Calculations on a neutral Y interstitial in YCu4Ga [Cmmm] (36-atom cell) with HSEsol yield a density of states within about 0.4 eV of the Fermi energy of 0.342 states/eV per atom.
With r²SCAN+D3(BJ)-ATM+SOC, we obtain for the Sr_Ta defect (site 3 of 3) in 4H(a)-TaSe2 (sublattice concentration 1/16) a density of states within about 0.4 eV of the Fermi energy of 0.559 states/eV per atom.
Calculations on the neutral V_Pd defect in monoclinic ScPdGa4 [P21/m, monoclinic] (24 atoms per supercell) with DFT-LDA yield a density of states within about 0.4 eV of the Fermi energy of 0.357 states/eV per atom.
With DFT (PBEsol), we obtain for the Fe_Co defect in tetragonal TiVMoCo [P4mm, tetragonal] (sublattice concentration 1/8) a density of states within about 0.4 eV of the Fermi energy of 0.971 states/eV per atom, a spin polarization P close to the Fermi level of 2.35 %, a total spin magnetic moment of the cell of 2.389 μ_B and a maximum spin magnetic moment on a single atom of 0.680 μ_B.
With r2SCAN meta-GGA, we obtain for the Cd_Mg defect (next to 7 Ag, 4 Mg and 3 Pd) in trigonal Mg4Pd2Ag3 [P-3m1, trigonal] (sublattice concentration 1/16) a density of states within about 0.4 eV of the Fermi energy of 0.330 states/eV per atom.
With HSE03, we obtain for the neutral V_S defect (site 4 of 4) in monoclinic ZrW2MoS8 [Cm, monoclinic] (24 atoms per supercell) (remark: doubtful: the average over energy may be far from the value at the Fermi level itself, and can even change the other way) a density of states within about 0.4 eV of the Fermi energy of 0.189 states/eV per atom.
With r²SCAN+rVV10, we obtain for rock salt ZrC a density of states within about 0.4 eV of the Fermi energy of 0.142 states/eV per atom.
With WC, we obtain for the Zn_Pt defect (site 2 of 3) in tetragonal CoPt5Ni4 [P4/mmm, tetragonal] (dopant: Zn, 20%) a density of states within about 0.4 eV of the Fermi energy of 1.292 states/eV per atom, a spin polarization P close to the Fermi level of -26.49 %, a total spin magnetic moment of the cell of 4.432 μ_B and a maximum spin magnetic moment on a single atom of 1.895 μ_B.
With mBEEF, we obtain for tetragonal Mg11PbNb4Ir16 [I4/mmm, tetragonal] a density of states within about 0.4 eV of the Fermi energy of 0.192 states/eV per atom.
With HSE06 hybrid DFT, we obtain for Al substituting for Ni (site 3 of 3) in NbNi7 [P-6m2] (1 in 21) a density of states within about 0.4 eV of the Fermi energy of 0.492 states/eV per atom.
With DFT (PBEsol), we obtain for Gd substituting for Sr in SrCuO2 [Cmcm] (1 in 8) a density of states within about 0.4 eV of the Fermi energy of 0.211 states/eV per atom, a spin polarization P close to the Fermi level of -0.84 %, a total spin magnetic moment of the cell of 6.958 μ_B and a maximum spin magnetic moment on a single atom of 6.779 μ_B.
With HSE06 hybrid DFT, we obtain for a hexagonal Sc2AsTe(11-20) slab [P63/mmc, hexagonal] (d_slab = 5.9 Å) a density of states within about 0.4 eV of the Fermi energy of 0.423 states/eV per atom.
With HSE06 hybrid DFT, we obtain for the Sn_As defect in hexagonal Sc10Sb3As3 [P-62m, hexagonal] (sublattice concentration 1/6) a density of states within about 0.4 eV of the Fermi energy of 0.583 states/eV per atom.
With DFT-LDA, we obtain for trigonal NbTi2Si3C6 [P3m1, trigonal] a density of states within about 0.4 eV of the Fermi energy of 0.248 states/eV per atom.
Calculations on the Cu_Zn defect in tetragonal VIr2Zn [P4/mmm, tetragonal] (sublattice concentration 1/8) with HSE12 yield a density of states within about 0.4 eV of the Fermi energy of 0.394 states/eV per atom.
Calculations on orthorhombic CoPdPt3Ni4 [Fmm2, orthorhombic] with DFT (PBEsol) yield a density of states within about 0.4 eV of the Fermi energy of 1.383 states/eV per atom, a spin polarization P close to the Fermi level of -53.16 %, a maximum spin magnetic moment on a single atom of 1.915 μ_B and a mixing energy relative to CoPt4Ni4 and CoPd4Ni4 in the I4/mmm structure of -4.104 meV atom⁻¹.
With DFT (PBEsol), we obtain for LuTi2Ir2 [Fmmm] a density of states within about 0.4 eV of the Fermi energy of 0.846 states/eV per atom, a Voigt–Reuss–Hill shear modulus of 36.61 GPa, an isotropic Young's modulus in the Voigt–Reuss–Hill (VRH) scheme of 102.1 GPa, a VRH Poisson's ratio of 0.394, a speed of sound (longitudinal, polycrystalline) of 4.222 km s⁻¹ and a polycrystalline shear wave velocity of 1.763 km s⁻¹.
Calculations on Y substituting for Hf (12-fold site) in Hf4ZrRh [P4/mmm] (25% Y) with SOGGA yield a density of states within about 0.4 eV of the Fermi energy of 1.305 states/eV per atom.
Calculations on tetragonal FeCoNi2 [P4/mmm, tetragonal] with HSE06 hybrid DFT yield a density of states within about 0.4 eV of the Fermi energy of 0.346 states/eV per atom, a spin polarization P close to the Fermi level of -34.83 % and a maximum spin magnetic moment on a single atom of 3.351 μ_B.
Calculations on the neutral W_Mo defect (site 2 of 5) in orthorhombic WMo11 [Immm, orthorhombic] (24 atoms per supercell) with DFT (PBEsol) yield a density of states within about 0.4 eV of the Fermi energy of 0.637 states/eV per atom.
Calculations on tetragonal Cr5B3 [I4/mcm, tetragonal] (at p = 3 GPa) with r²SCAN-L yield a density of states within about 0.4 eV of the Fermi energy of 0.814 states/eV per atom.
With rMS-RPBEl, we obtain for the Au_Ga defect in D019 Fe3Ga [P63/mmc, hexagonal] (sublattice concentration 1/6) a density of states within about 0.4 eV of the Fermi energy of 0.685 states/eV per atom, a spin polarization P close to the Fermi level of -46.76 %, a total spin magnetic moment of the cell of 43.89 μ_B and a maximum spin magnetic moment on a single atom of 2.543 μ_B.
Calculations on Ni2AuIn [P4/mmm] with DFT (PBEsol) yield a density of states within about 0.4 eV of the Fermi energy of 0.560 states/eV per atom and an energy relative to the Fm-3m ordering of 44.98 meV atom⁻¹.
With HSE06 hybrid DFT, we obtain for Nb6VAl [Pm-3] a density of states within about 0.4 eV of the Fermi energy of 0.836 states/eV per atom.
Calculations on Ti2IrSi2 [Immm] with DFT (PBEsol) (remark: doubtful: the average over energy may be far from the value at the Fermi level itself, and can even change the other way) yield a density of states within about 0.4 eV of the Fermi energy of 0.727 states/eV per atom.
With vdW-DF-cx, we obtain for Mn2Pd4InSn [R-3m] (spins alternating (10-10) planes) a density of states within about 0.4 eV of the Fermi energy of 0.529 states/eV per atom and a maximum spin magnetic moment on a single atom of 4.058 μ_B.
Calculations on tetragonal Ba2EuCaMg2 [I4/mmm, tetragonal] with HSE06 hybrid DFT (remark: not the ground state) yield a density of states within about 0.4 eV of the Fermi energy of 0.896 states/eV per atom, a spin polarization P close to the Fermi level of -1.03 % and a maximum spin magnetic moment on a single atom of 7.109 μ_B.
With MS-PBEl, we obtain for the In_Mo defect (site 2 of 2) in rhombohedral Mo2Si5C7 [R3m, rhombohedral] (dopant: In, 12.5%) a density of states within about 0.4 eV of the Fermi energy of 0.226 states/eV per atom.
With DFT-LDA, we obtain for CoNi3Si4 [Pmc21] (-1.5% biaxial strain in the (001) plane) a density of states within about 0.4 eV of the Fermi energy of 0.282 states/eV per atom.
With HSE06 hybrid DFT, we obtain for tetragonal CaFeC [P4/nmm, tetragonal] a density of states within about 0.4 eV of the Fermi energy of 0.235 states/eV per atom.
Calculations on trigonal Hf2Ti3MoN6 [P-3m1, trigonal] with BEEF-vdW yield a density of states within about 0.4 eV of the Fermi energy of 0.518 states/eV per atom.
With vdW-DF-cx, we obtain for Cu5PdSn2 [I4/mmm] a density of states within about 0.4 eV of the Fermi energy of 0.324 states/eV per atom.